We ran DFT (r2SCAN) on Ca3PbF8 (Pm-3m) and found that its formation energy from the elements is -3.80 eV/atom.
When Sc4YN5 (I4/m) is calculated with LAK (remark: doubtful: it includes the strain energy of another functional's geometry), the formation energy from the elements is -2.02 eV/atom.
When MgZnIn2 (R-3m) is calculated with DFT (r2SCAN), the formation energy from the elements is 0.00 eV/atom.
We ran r²SCAN+rVV10 on C6H8N2O2 (P-1) and found that its formation energy from the elements is -0.37 eV/atom.
When LuCoIn2 (I4/mmm) (no spin) is calculated with DFT (r2SCAN), the formation energy from the elements is -0.23 eV/atom.
We ran DFT (r2SCAN) on langasite-type catangasite and found that its formation energy from the elements is -2.91 eV/atom.
We ran HSE06+D3 on (SF3)(BF4) (P63mc) and found that its formation energy from the elements is -2.29 eV/atom. Measurements on (SF3)(BF4) (phase not stated) find a formation enthalpy of -2025 kJ/mol, or -2.332 eV/atom (298 K).
We ran DFT (r2SCAN) on VMoO3 (R3c) and found that its formation energy from the elements is -2.22 eV/atom.
When Cu2PSe3 (C2/m) is calculated with DFT (r2SCAN), the formation energy from the elements is -0.14 eV/atom.
When tetragonal LaOCl (P4/nmm) is calculated with PBE0, the formation energy from the elements is -3.37 eV/atom. In the lab, it shows a formation enthalpy of -243.9 kcal/mol (298 K).
When Fe3ZnGe2 (P6/mmm) is calculated with PET-OMat-S (machine-learned potential), the formation energy from the elements is -0.08 eV/atom.
We ran r²SCAN+U on LiPuVF6 (P-31c) and found that its formation energy from the elements is -3.52 eV/atom.
We ran AM05 on Sr2CaF6 (Immm) (remark: doubtful: it includes the strain energy of another functional's geometry) and found that its formation energy from the elements is -3.90 eV/atom.
When Y2MgPdO5 (Pna21) is calculated with DFT (r2SCAN), the formation energy from the elements is -2.85 eV/atom.
When K2SnS2 (P21/c) is calculated with r²SCAN+rVV10, the formation energy from the elements is -1.08 eV/atom.
When Ti4MnSe8 (R-3m) is calculated with PET-OMat-S (machine-learned potential), the formation energy from the elements is -1.02 eV/atom.